Compound, Space group, System, Method, Remark, Result
tetragonal BMgNi2Rh, P4/mmm, -, DFT (r2SCAN), -, Ni 3d electron count per atom (filled states) 8.9; occupied Ni 3d band center relative to the Fermi level -1.77 eV; Rh 4d electron count per atom (filled states) 8.5; occupied Rh 4d band center relative to the Fermi level -2.72 eV; B 2p electron count per atom (filled states) 2.7; occupied B 2p band center relative to the Fermi level -4.56 eV
orthorhombic silver aluminate, Pna21, "substitutional C on the O site (CO), Wyckoff position 4a at (0.12, 0.17, 0.44), chemical potentials set by the host's decomposition phases", r²SCAN with HSE06 band edges, -, "E_f(q = 0, E_F = E_VBM) 11.35 eV; E_f(q = -1, E_F = E_VBM) 13.53 eV; E_f(q = -2, E_F = E_VBM) 16.65 eV"
monoclinic Cl2FHK4, P2/m, -, r²SCAN+rVV10 shifted to the HSE06 gap, -, refractive index in the long-wavelength limit 1.53; electronic dielectric constant 2.35; RI at 589 nm 1.55; long-wavelength birefringence 0.008; birefringence at a wavelength of 589 nm 0.008; ν_d 41
tetragonal CaGa2Mg2, I4/mmm, -, DFT (r2SCAN), -, enthalpy of formation -0.36 eV atom⁻¹
monoclinic Ca2Ge2Pd3, C2/m, -, DFT (r2SCAN), -, Pd–Ge nearest-neighbor distance 2.49 Å; Ca–Ge nearest-neighbor distance 3.03 Å
tetragonal BeCdS4Zn2, P-42m, in the BeZn2CdSe4 lattice, DFT-PBEsol, -, static relative permittivity 11.5
rhombohedral CdO2Sr, R-3m, -, DFT (r2SCAN), -, volumetric mass density 6.49 g/cm³; E_hull (compound itself excluded from the hull) 24 meV atom⁻¹; cohesive energy per atom 4.22 eV atom⁻¹
Ba2Sr2PbGeS8, Pm, -, mBJ, doubtful, CBM effective mass 0.98 m_e
orthorhombic Ba2LaPt, Amm2, -, r²SCAN+rVV10, -, calculated bandgap 0.00 eV
monoclinic NiSc8Sn2, C2/m, -, DFT (r2SCAN), -, V/N 22.2 Å3/atom
hexagonal AlGa4Mg, P6/mmm, -, DFT (r2SCAN), -, DOS at the Fermi level 0.33 per eV per atom
trigonal Ac3Mn2NaO9, P-3m1, -, r²SCAN+U shifted to the HSE06 gap, -, refractive index at 589 nm (E ⊥ c) 2.29; index of refraction along c at a wavelength of 589 nm 2.28
tetragonal CoY3Zn2, P4/mmm, under 3 GPa pressure, DFT (r2SCAN), -, net spin moment 0.09 μB/atom
C30H32N2O2, P-1, at 3 GPa, non-SCC DFTB+LJ (tight binding), -, calculated bandgap 1.09 eV
orthorhombic zinc tantalate, -, Zn self-interstitial (Zn(i)), r²SCAN with HSE06 band edges, further charges may be stable, N_unpaired (q = +2) 0.00; N_unpaired (q = +1) 1
PdAuGe2, P-3m1, -, DFT (r2SCAN), -, Ge 4p electron count per atom (filled states) 2.7; occupied Ge 4p band center relative to the Fermi level -3.64 eV